Calculated properties

r²SCAN predicts that triclinic Ba9Nb2N12 (No. 2) has a mean Bader charge (Ba) of 1.36 e, a mean Bader charge (Nb) of 2.16 e and a mean Bader charge (N) of -1.38 e.

r²SCAN+rVV10 predicts that C10H9N3O2S2 (P-1) has a mean Bader charge (C) of 0.33 e, a mean Bader charge (H) of 0.18 e, a mean Bader charge (O) of -1.19 e, a mean Bader charge (N) of -0.97 e and a mean Bader charge (S) of 0.15 e.

r²SCAN gives orthorhombic BeCd3O4 (No. 31) a mean Bader charge (Cd) of 1.20 e, a mean Bader charge (Be) of 1.76 e and a mean Bader charge (O) of -1.34 e.

r²SCAN+rVV10 gives orthorhombic AuLaSrTe2S (No. 63) a mean Bader charge (Sr) of 1.51 e, a mean Bader charge (La) of 1.77 e, a mean Bader charge (Au) of -0.30 e, a mean Bader charge (Te) of -0.95 e and a mean Bader charge (S) of -1.08 e.

r²SCAN gives CsKTcF6 (P-31c) a mean Bader charge (Cs) of 0.95 e, a mean Bader charge (K) of 0.91 e, a mean Bader charge (Tc) of 2.41 e and a mean Bader charge (F) of -0.71 e.

r²SCAN+U predicts that monoclinic CoYbB5O10 (No. 14) has a mean Bader charge (Yb) of 2.26 e, a mean Bader charge (Co) of 1.46 e, a mean Bader charge (B) of 2.43 e and a mean Bader charge (O) of -1.59 e.

r²SCAN+U gives rhombohedral CaFe2O7B2 (No. 155) a mean Bader charge (Ca) of 1.66 e, a mean Bader charge (Fe) of 1.88 e, a mean Bader charge (B) of 2.42 e and a mean Bader charge (O) of -1.47 e.

r²SCAN+rVV10 gives tetragonal Sn3AuSe2 (No. 139) a mean Bader charge (Au) of -0.81 e, a mean Bader charge (Sn) of 0.86 e and a mean Bader charge (Se) of -0.89 e.

r²SCAN+rVV10 predicts that monoclinic UCe2Sr3As6 (No. 12) has a mean Bader charge (Sr) of 1.43 e, a mean Bader charge (Ce) of 1.68 e, a mean Bader charge (U) of 1.77 e and a mean Bader charge (As) of -1.57 e.

r²SCAN predicts that monoclinic GaAu4Ge (No. 10) has a mean Bader charge (Au) of -0.33 e, a mean Bader charge (Ga) of 0.76 e and a mean Bader charge (Ge) of 0.55 e.

r²SCAN predicts that orthorhombic Al2NiY3 (No. 62) has a mean Bader charge (Y) of 1.46 e, a mean Bader charge (Ni) of -2.04 e and a mean Bader charge (Al) of -1.17 e.

r²SCAN predicts that ThV2Al20 (Fd-3m) has a mean Bader charge (Th) of 1.18 e, a mean Bader charge (V) of -0.33 e and a mean Bader charge (Al) of -0.03 e.

r²SCAN gives orthorhombic AuAgYLa (No. 38) a mean Bader charge (La) of 1.40 e, a mean Bader charge (Y) of 1.66 e, a mean Bader charge (Ag) of -1.30 e and a mean Bader charge (Au) of -1.76 e.

r²SCAN predicts that trigonal Al8ZrY3 (No. 156) has a mean Bader charge (Y) of 1.38 e, a mean Bader charge (Zr) of 0.98 e and a mean Bader charge (Al) of -0.64 e.

r²SCAN+rVV10 gives orthorhombic Bi6Sn2Sr5 (No. 55) a mean Bader charge (Sr) of 1.39 e, a mean Bader charge (Sn) of 0.02 e and a mean Bader charge (Bi) of -1.16 e.

r²SCAN gives monoclinic VThO4Cl (No. 12) a mean Bader charge (Th) of 2.85 e, a mean Bader charge (V) of 2.30 e, a mean Bader charge (O) of -1.11 e and a mean Bader charge (Cl) of -0.71 e.